Sc2Hf3Zn2 (R3m) by r2SCAN => cell volume V (hexagonal axes) 425.7 Å³, number of formula units Z 3
Ga$_{2}$PbBr$_{6}$ (R3, #146) by r²SCAN+D3(BJ) => unit cell volume (hexagonal axes) 904.0 Å³, number of atoms in the cell 27